First-principles data

[r2SCAN meta-GGA] Y2Mn5B4 (Fmmm): field gradient Vzz (Y) = -5.46 ×10²¹ V/m², field gradient's asymmetry (Y) = 0.23, field gradient Vzz (B) = 0.86 ×10²¹ V/m², field gradient's asymmetry (B) = 0.50, quadrupole coupling size (B) = 0.849 MHz, highest NQR line (B) = 0.442 MHz
[r2SCAN meta-GGA] Zr5Mn4Al (Pmmm): field gradient Vzz (Al) = -2.12 ×10²¹ V/m², field gradient's asymmetry (Al) = 0.39, quadrupole coupling size (Al) = 7.53 MHz, highest NQR line (Al) = 2.20 MHz
[r2SCAN meta-GGA] Y6SnS4 (Cmcm): field gradient Vzz (Sn) = -12.1 ×10²¹ V/m², field gradient's asymmetry (Sn) = 0.61
[r2SCAN meta-GGA] PbZrO3 (I4/mcm): field gradient Vzz (Pb) = -15.3 ×10²¹ V/m², field gradient's asymmetry (Pb) = 0.00, field gradient Vzz (Zr) = -0.142 ×10²¹ V/m², field gradient's asymmetry (Zr) = 0.00, quadrupole coupling size (Zr) = 0.605 MHz, highest NQR line (Zr) = 0.181 MHz
[r2SCAN meta-GGA] Ba2ZnF6 (I4/mmm): field gradient Vzz (Ba) = 1.16 ×10²¹ V/m², field gradient's asymmetry (Ba) = 0.00, quadrupole coupling size (Ba) = 6.64 MHz, highest NQR line (Ba) = 3.32 MHz, field gradient Vzz (Zn) = -5.77 ×10²¹ V/m², field gradient's asymmetry (Zn) = 0.00
[r2SCAN meta-GGA] CrMn2GeN (P-4m2): field gradient Vzz (N) = -1.03 ×10²¹ V/m², field gradient's asymmetry (N) = 0.00, quadrupole coupling size (N) = 0.509 MHz, highest NQR line (N) = 0.382 MHz
[r2SCAN meta-GGA] PtCu2Au8 (C2/m): field gradient Vzz (Cu) = -0.45 ×10²¹ V/m², field gradient's asymmetry (Cu) = 0.97, quadrupole coupling size (Cu) = 2.38 MHz, highest NQR line (Cu) = 1.36 MHz
[r2SCAN+U] MgNi4CoO8 (P-1): field gradient Vzz (Mg) = -0.89 ×10²¹ V/m², field gradient's asymmetry (Mg) = 0.66, quadrupole coupling size (Mg) = 4.30 MHz, highest NQR line (Mg) = 1.20 MHz, field gradient Vzz (Co) = -15.9 ×10²¹ V/m², field gradient's asymmetry (Co) = 0.19
[r2SCAN meta-GGA] ScPS (P4/nmm): field gradient Vzz (S) = -2.04 ×10²¹ V/m², field gradient's asymmetry (S) = 0.00, quadrupole coupling size (S) = 3.43 MHz, highest NQR line (S) = 1.71 MHz
[r2SCAN meta-GGA] AuVS2 (P63/mmc): field gradient Vzz (V) = -4.07 ×10²¹ V/m², field gradient's asymmetry (V) = 0.49, quadrupole coupling size (V) = 5.12 MHz, highest NQR line (V) = 1.07 MHz, field gradient Vzz (S) = 5.00 ×10²¹ V/m², field gradient's asymmetry (S) = 0.07
[r2SCAN meta-GGA] Sc4MgC2Sb (P-6m2): field gradient Vzz (Mg) = -1.22 ×10²¹ V/m², field gradient's asymmetry (Mg) = 0.00, quadrupole coupling size (Mg) = 5.87 MHz, highest NQR line (Mg) = 1.76 MHz, field gradient Vzz (C) = 0.52 ×10²¹ V/m², field gradient's asymmetry (C) = 0.00
[r2SCAN meta-GGA] Na2PtIr2Se6 (C2/m): field gradient Vzz (Na) = -0.132 ×10²¹ V/m², field gradient's asymmetry (Na) = 0.38, quadrupole coupling size (Na) = 0.332 MHz, highest NQR line (Na) = 0.170 MHz
[r2SCAN+rVV10] C13H10ClFO3S2 (P-1): field gradient Vzz (Cl) = 36.5 ×10²¹ V/m², field gradient's asymmetry (Cl) = 0.15, quadrupole coupling size (Cl) = 72.1 MHz, highest NQR line (Cl) = 36.2 MHz, field gradient Vzz (F) = 27.6 ×10²¹ V/m², field gradient's asymmetry (F) = 0.20
[r2SCAN+U] CaMnIn4O8 (R3m): field gradient Vzz (Ca) = 0.19 ×10²¹ V/m², field gradient's asymmetry (Ca) = 0.01, quadrupole coupling size (Ca) = 0.189 MHz, highest NQR line (Ca) = 0.041 MHz, field gradient Vzz (Mn) = -1.13 ×10²¹ V/m², field gradient's asymmetry (Mn) = 0.11
[r2SCAN+U] MgCr2O6 (Amm2): field gradient Vzz (Mg) = 1.42 ×10²¹ V/m², field gradient's asymmetry (Mg) = 0.91, quadrupole coupling size (Mg) = 6.85 MHz, highest NQR line (Mg) = 1.84 MHz
[r2SCAN meta-GGA] Ca2TiSnSi2O10 (P-1): field gradient Vzz (Ca) = 5.63 ×10²¹ V/m², field gradient's asymmetry (Ca) = 0.67, quadrupole coupling size (Ca) = 5.55 MHz, highest NQR line (Ca) = 1.13 MHz, field gradient Vzz (Ti) = -11.1 ×10²¹ V/m², field gradient's asymmetry (Ti) = 0.17
[r2SCAN meta-GGA] Sc4GaSiN2 (P-6m2): field gradient Vzz (Ga) = -18.7 ×10²¹ V/m², field gradient's asymmetry (Ga) = 0.00, quadrupole coupling size (Ga) = 77.2 MHz, highest NQR line (Ga) = 38.6 MHz, field gradient Vzz (Si) = -9.34 ×10²¹ V/m², field gradient's asymmetry (Si) = 0.00
[r2SCAN meta-GGA] BaCu4S4 (I4/m): field gradient Vzz (Ba) = 3.46 ×10²¹ V/m², field gradient's asymmetry (Ba) = 0.00, quadrupole coupling size (Ba) = 19.8 MHz, highest NQR line (Ba) = 9.88 MHz, field gradient Vzz (Cu) = 2.09 ×10²¹ V/m², field gradient's asymmetry (Cu) = 0.77
[r2SCAN meta-GGA] Hf3C2O (C2/m): field gradient Vzz (O) = 0.84 ×10²¹ V/m², field gradient's asymmetry (O) = 1, quadrupole coupling size (O) = 0.517 MHz, highest NQR line (O) = 0.137 MHz
[r2SCAN meta-GGA] ScTaFe4 (F-43m): field gradient Vzz (Sc) = 0.00 ×10²¹ V/m², field gradient Vzz (Ta) = 0.00 ×10²¹ V/m², field gradient Vzz (Fe) = -5.92 ×10²¹ V/m², field gradient's asymmetry (Fe) = 0.00
[r2SCAN meta-GGA] K2Pb(SeO3)2 (R-3m): field gradient Vzz (K) = 0.50 ×10²¹ V/m², field gradient's asymmetry (K) = 0.00, quadrupole coupling size (K) = 0.735 MHz, highest NQR line (K) = 0.368 MHz, field gradient Vzz (Pb) = -7.37 ×10²¹ V/m², field gradient's asymmetry (Pb) = 0.00
[r2SCAN+rVV10] C6H16FeN2O6P2 (P-1): field gradient Vzz (Fe) = -3.26 ×10²¹ V/m², field gradient's asymmetry (Fe) = 0.60
[r2SCAN meta-GGA] Sr3ZrTi2O9 (C2/m): field gradient Vzz (Zr) = 1.34 ×10²¹ V/m², field gradient's asymmetry (Zr) = 0.20, quadrupole coupling size (Zr) = 5.68 MHz, highest NQR line (Zr) = 1.69 MHz
[r2SCAN meta-GGA] CaPbMo2O8 (P-3m1): field gradient Vzz (Mo) = 5.41 ×10²¹ V/m², field gradient's asymmetry (Mo) = 0.00, quadrupole coupling size (Mo) = 2.88 MHz, highest NQR line (Mo) = 0.863 MHz
[r2SCAN meta-GGA] Mg2Zr (Cmcm): field gradient Vzz (Zr) = -1.67 ×10²¹ V/m², field gradient's asymmetry (Zr) = 0.32, quadrupole coupling size (Zr) = 7.10 MHz, highest NQR line (Zr) = 2.09 MHz
[r2SCAN meta-GGA] BiRhSe (P213): field gradient Vzz (Bi) = 92.9 ×10²¹ V/m², field gradient's asymmetry (Bi) = 0.00, quadrupole coupling size (Bi) = 948 MHz, highest NQR line (Bi) = 158 MHz, field gradient Vzz (Rh) = -2.70 ×10²¹ V/m², field gradient's asymmetry (Rh) = 0.00
[r2SCAN+rVV10] WMoSe4 (P-6m2): field gradient Vzz (W) = -17.5 ×10²¹ V/m², field gradient's asymmetry (W) = 0.00, field gradient Vzz (Mo) = -6.92 ×10²¹ V/m², field gradient's asymmetry (Mo) = 0.00, quadrupole coupling size (Mo) = 3.68 MHz, highest NQR line (Mo) = 1.11 MHz
[r2SCAN meta-GGA] Y2Rh2Ag (P4/mbm): field gradient Vzz (Y) = -6.97 ×10²¹ V/m², field gradient's asymmetry (Y) = 0.65, field gradient Vzz (Rh) = 9.25 ×10²¹ V/m², field gradient's asymmetry (Rh) = 0.39, field gradient Vzz (Ag) = 13.8 ×10²¹ V/m², field gradient's asymmetry (Ag) = 0.00
[r2SCAN meta-GGA] Sc6CoCu (I4/mmm): field gradient Vzz (Co) = -0.67 ×10²¹ V/m², field gradient's asymmetry (Co) = 0.96, quadrupole coupling size (Co) = 6.80 MHz, highest NQR line (Co) = 1.31 MHz, field gradient Vzz (Cu) = 1.29 ×10²¹ V/m², field gradient's asymmetry (Cu) = 0.01
[r2SCAN meta-GGA] CaAgZn4 (F-43m): field gradient Vzz (Ca) = 0.00 ×10²¹ V/m², field gradient Vzz (Ag) = 0.00 ×10²¹ V/m², field gradient Vzz (Zn) = -2.19 ×10²¹ V/m², field gradient's asymmetry (Zn) = 0.00, quadrupole coupling size (Zn) = 6.47 MHz, highest NQR line (Zn) = 1.94 MHz
[r2SCAN meta-GGA] Rh5Zn (Cmmm): field gradient Vzz (Zn) = 0.28 ×10²¹ V/m², field gradient's asymmetry (Zn) = 0.74, quadrupole coupling size (Zn) = 0.833 MHz, highest NQR line (Zn) = 0.230 MHz
[r2SCAN meta-GGA] Ce2SnO2 (I4/mmm): field gradient Vzz (Sn) = -24.8 ×10²¹ V/m², field gradient's asymmetry (Sn) = 0.00, field gradient Vzz (O) = 0.53 ×10²¹ V/m², field gradient's asymmetry (O) = 0.00, quadrupole coupling size (O) = 0.328 MHz, highest NQR line (O) = 0.099 MHz